PBEsol gives cotunnite-type BaH₂ a unit-cell volume (Z = 4) of 213.4 Å³. rVV10 gives PtTa₂S₄Se₂ (space group C2/m) a unit-cell volume (Z = 2) of 377.6 Å³. r2SCAN predicts that Ta₃Re₂Au₅ (space group P4/mmm) has a unit-cell volume of 170.7 Å³ and a number of formula units Z of 1. r2SCAN gives Mg3CrRh4 (space group P4/mmm) a conventional cell volume (8 atoms) of 114.8 Å³. PBEsol gives TaSn₂ (space group Fddd) a unit cell volume (48 atoms) of 1049 Å³. MACE-MPA-0+D3(BJ) (machine-learned potential) gives Sr₂TaNbO₇ (space group Cm) a cell volume V (22 atoms) of 398.1 Å³. HSE06 predicts that MgCdSeTe (space group Cc) has a unit cell volume (16 atoms) of 494.2 Å³. r2SCAN+rVV10 gives BaMnSbF (space group P4/nmm) a cell volume V of 193.4 Å³ and a number of formula units Z of 2. PBEsol gives SrAgAs (space group P-6m2) a conventional cell volume of 73.53 Å³, a number of formula units Z of 1 and a volume per atom of 24.51 Å³. SevenNet-l3i5+D3(BJ) (machine-learned potential) gives Sr3Al3Si2TaO14 (space group P321) a unit-cell volume (Z = 1) of 296.0 Å³. TM predicts that La₂BiSbO₄Te₂ (space group Amm2) has a volume of the unit cell of 405.8 Å³ and a number of formula units Z of 2. r2SCAN predicts that TiMoN (space group P3m1) has a unit cell volume (Z = 1) of 36.44 Å³ and a volume per atom of 12.15 Å³. PET-OMAD-S (machine-learned potential) gives GaAl₂Sb₃ (space group C222) a volume of the unit cell of 694.4 Å³ and a number of atoms in the cell of 24. r2SCAN predicts that CsK2Ho(PO4)2 (space group P-3m1) has a unit cell volume (14 atoms) of 219.8 Å³. PBEsol predicts that La₂YScGa₄ (space group P4/mmm) has a unit-cell volume of 181.6 Å³, a number of atoms in the cell of 8 and a volume per atom of 22.70 Å³. PET-OMAD-S (machine-learned potential) predicts that PbGeSi4 (space group P3m1) has a unit cell volume of 139.4 Å³ and a number of formula units Z of 1. r2SCAN+U gives KCo2F6 (space group P21/m) a unit cell volume (18 atoms) of 247.1 Å³. r2SCAN gives Na2LiGaP2 (space group Cmce) a volume of the conventional unit cell of 905.3 Å³ and a number of atoms in the cell of 48. LDA gives Cu₄Al (space group C2/m) a unit cell volume of 113.1 Å³ and a number of formula units Z of 2. PBEsol gives HfNbCr₂Mo₄ (space group P4/mmm) a cell volume (8 atoms) of 120.1 Å³ and a volume per atom of 15.01 Å³. PBEsol predicts that Cs₂SrZn₂S₄ (space group C2/m) has a volume of the conventional unit cell of 486.3 Å³ and a number of atoms in the cell of 18. r2SCAN+rVV10 predicts that Bi₂PdHfO₆ (space group P2₁/c) has a cell volume (80 atoms) of 1111 Å³ and a volume per atom of 13.89 Å³. PET-OMat-S (machine-learned potential) gives Lu₂Sc₂HfN₄ (space group Cm) a unit-cell volume (Z = 2) of 248.3 Å³ and a volume per atom of 13.79 Å³. r2SCAN predicts that NiGaSb (space group F-43m) has a conventional cell volume (Z = 4) of 211.7 Å³.